Compound	Space group	Functional	Result
Tc2ZnSi2	I4/mmm, tetragonal	r2SCAN	total spin moment 0.00 μB per formula unit
USn2S4	Pbam, orthorhombic	r2SCAN+rVV10	total magnetic moment 2.00 μB/formula unit